Simulation summary

monoclinic PbMgCd2Zn2Se6 in No. 8 | DFT-r2SCAN | cell volume: 642.9 Å³ | number of formula units Z: 2
ScRh3B2 in C2/c | DFT-r2SCAN | unit cell volume: 598.1 Å³ | number of atoms in the cell: 48
hexagonal In2AlN3 in No. 186 | DFT-PBEsol | unit cell volume: 165.1 Å³ | number of formula units Z: 2 | volume per atom: 13.76 Å³
tetragonal In2GaAs2Sb in No. 119 | DFT-r2SCAN | unit cell volume: 343.2 Å³ | number of atoms in the cell: 12
cubic TiMo2Pt in No. 216 | MS1 | cell volume V (Z = 4): 246.6 Å³
orthorhombic Au3Cu3In2 in No. 38 | DFT (LDA) | unit cell volume: 249.0 Å³ | number of formula units Z: 2
cubic TiCoNiZn in No. 216 | SevenNet-l3i5 (machine-learned potential) | unit cell volume (Z = 4): 199.3 Å³
rhombohedral RuIr3 in No. 166 | DFT-r2SCAN | unit cell volume (hexagonal axes, 12 atoms): 169.4 Å³
rock-salt ScS | DFT-PBEsol | unit cell volume: 136.4 Å³ | number of atoms in the cell: 8 | volume per atom: 17.05 Å³
YCu4Ge2 in P42/mnm | DFT-r2SCAN | cell volume (Z = 2): 211.0 Å³ | volume per atom: 15.07 Å³
Cu | DFT-HSE06 | volume of the conventional unit cell (4 atoms): 47.92 Å³
orthorhombic W4Mn3Cr5Ge2Si2 in No. 42 | DFT-r2SCAN | conventional cell volume: 849.7 Å³ | number of formula units Z: 4
tetragonal WMo3 in No. 123 | DFT-PBE | unit cell volume: 63.23 Å³ | number of formula units Z: 1 | volume per atom: 15.81 Å³
wolframite-type ScTaO4 | r²SCAN+D4 | unit cell volume: 138.8 Å³ | number of atoms in the cell: 12
monoclinic HfCoNiSi2 in No. 12 | SevenNet-l3i5 (machine-learned potential) | unit cell volume (Z = 4): 270.3 Å³ | volume per atom: 13.51 Å³
triclinic CoNbVO6 in No. 1 | DFT-HSE06 | conventional cell volume: 109.9 Å³ | number of formula units Z: 1 | volume per atom: 12.21 Å³